PtS [P42/mmc] / r2SCAN+rVV10 / cell volume V: 74.01 Å³ / number of atoms in the cell: 4
HfTiPtS6 [P3m1, #156] / BEEF-vdW / cell volume V (9 atoms): 200.9 Å³ / volume per atom: 22.32 Å³
Zn3InPAs2 [P-6m2, #187] / RPBE / cell volume V (7 atoms): 159.3 Å³
ScNi2 [Fd-3m, #227] / DFT (LDA) / cell volume V (Z = 8): 303.7 Å³
VWMo2Si8 [Cmm2, #35] / PET-OMat-S (machine-learned potential) / cell volume V: 322.8 Å³ / number of formula units Z: 2
CoIr2Ni5Si8 [Pm, #6] / GFN1-xTB (tight binding) / cell volume V: 223.5 Å³ / number of formula units Z: 1
SrMg2Cd6 [Immm, #71] / DFT-HSE06 / cell volume V: 445.0 Å³ / number of formula units Z: 2 / volume per atom: 24.72 Å³
TiZn2 [P-3m1] / DFT-PBEsol / cell volume V: 86.60 Å³ / number of atoms in the cell: 6
Pd6CuSb [P4/mmm, #123] / DFT-r2SCAN / cell volume V (8 atoms): 121.4 Å³
KAuTe [Pmma, #51] / rev-vdW-DF2 / cell volume V: 213.9 Å³ / number of formula units Z: 2
Ag3Al2Si3BO12 [Cc] / DFT-HSE06 / cell volume V (Z = 4): 1420 Å³
BaAl4Si3 [P4/mmm, #123] / DFT-PBE / cell volume V (8 atoms): 174.0 Å³
BaNbCN [P4/nmm] / DFT-PBEsol / cell volume V (8 atoms): 136.6 Å³
PtAgCu2 [Pmm2, #25] / DFT-PBEsol / cell volume V (Z = 1): 54.78 Å³
RbYCdCl6 [P-31c, #163] / r2SCAN+rVV10 / cell volume V (Z = 2): 567.5 Å³
Sr2CaF6 [Immm, #71] / r2SCAN+rVV10 / cell volume V: 270.7 Å³ / number of formula units Z: 2
TiFeB2 [Pmn21] / DFT-PBE (remark: not the ground state) / cell volume V: 73.84 Å³ / number of formula units Z: 2 / volume per atom: 9.230 Å³
BaGe5 [P6/mmm, #191] / MACE-MPA-0 (machine-learned potential) / cell volume V (6 atoms): 139.8 Å³
ordered In0.25Ga0.75N [P-43m, #215] / DFT-PBEsol / cell volume V: 98.58 Å³ / number of atoms in the cell: 8 / volume per atom: 12.32 Å³
Ta4Pd [Fmmm, #69] / EAM (force field) (remark: doubtful: it relaxed to a cell whose proportions differ from the given one's by over 8%) / cell volume V (20 atoms): 354.4 Å³
ZrNb3C4 [R-3m, #166] / DFT-r2SCAN / cell volume V (hexagonal axes): 283.3 Å³ / number of atoms in the cell: 24
lutetium dodecaboride (LuB12) [Fm-3m, #225] / r2SCAN+rVV10 / cell volume V (Z = 4): 411.1 Å³
ZnSnSi4O10 [P4/ncc, #130] / DFT-r2SCAN / cell volume V: 822.4 Å³ / number of formula units Z: 4
CeCuGe [P63/mmc, #194] / DFT-PBEsol / cell volume V: 117.8 Å³ / number of formula units Z: 2 / volume per atom: 19.64 Å³